Simulation summary

## Fe₂O₉Sr₃W (C2/m), (110) surface, outermost layer a half layer of Fe, subsurface O (out of SrO₃), a half layer of Fe, SrO₂ (out of SrO₃), a half layer of Fe and SrO
r2SCAN+U results
local magnetic moment of the topmost Fe atoms: 3.42 μB

## FeRh₂S₄ (Fd3̄m), (111) surface, outermost layer a half layer of Rh, subsurface S
r²SCAN results
local magnetic moment of the topmost Fe atoms: 3.06 μB

## EuSn (Cmcm), (001) surface, ending in EuSn over EuSn
r²SCAN results
local magnetic moment of the topmost Eu atoms: 6.92 μB